{"compound": "MnVMgH6", "space_group": "P4/nmm", "method": "r2SCAN", "conventional cell volume [Å³]": 122.4, "number of atoms in the cell": 18}
{"compound": "Pb4SSe2Te", "space_group": "R3m", "method": "LDA", "volume of the unit cell (hexagonal axes, 24 atoms) [Å³]": 661.2}
{"compound": "HfCu2Sr2Se5", "space_group": "C2/m", "method": "PET-MAD-S 1.6 (machine-learned potential)", "unit cell volume [Å³]": 469.7, "number of formula units Z": 2}
{"compound": "D019 SnV3", "method": "PET-OMAD-S (machine-learned potential)", "unit cell volume (Z = 2) [Å³]": 120.0, "volume per atom [Å³]": 15.00}
{"compound": "Ta2Li2P3Cl3", "space_group": "Amm2", "method": "WC", "unit cell volume (Z = 2) [Å³]": 358.9}
{"compound": "ScRbTe2", "space_group": "R-3m", "method": "r²SCAN+rVV10", "conventional cell volume (hexagonal axes, 12 atoms) [Å³]": 403.2}
{"compound": "ZrNiN2", "space_group": "R-3m", "method": "r2SCAN", "cell volume V (hexagonal axes, 12 atoms) [Å³]": 165.5}
{"compound": "AlB2-type titanium diboride", "space_group": "P6/mmm", "method": "CHGNet 0.3.0 (machine-learned potential)", "conventional cell volume [Å³]": 25.67, "number of formula units Z": 1}
{"compound": "GaAlBAs3", "space_group": "P3m1", "method": "PBE", "conventional cell volume (Z = 2) [Å³]": 244.3}
{"compound": "Mo3Ti", "space_group": "Fm-3m", "method": "LDA", "cell volume [Å³]": 237.6, "number of formula units Z": 4}
{"compound": "Al5CuTi4", "space_group": "P4/mmm", "method": "MACE-MPA-0 (machine-learned potential)", "volume of the unit cell (10 atoms) [Å³]": 155.2}
{"compound": "GdAlO3 perovskite", "space_group": "Pnma", "method": "r²SCAN+rVV10", "unit cell volume (20 atoms) [Å³]": 205.6}
{"compound": "TiTaCu2", "space_group": "P-6m2", "method": "PBEsol", "unit-cell volume [Å³]": 57.96, "number of atoms in the cell": 4}
{"compound": "CsCl-type YMg", "method": "LDA", "conventional cell volume [Å³]": 50.91, "number of formula units Z": 1}
{"compound": "Zr4MgN5", "space_group": "Immm", "method": "HSE06", "volume of the unit cell (20 atoms) [Å³]": 232.3}
{"compound": "ZrHf3N4", "space_group": "P-6m2", "method": "PBEsol", "cell volume V [Å³]": 92.07, "number of formula units Z": 1, "volume per atom [Å³]": 11.51}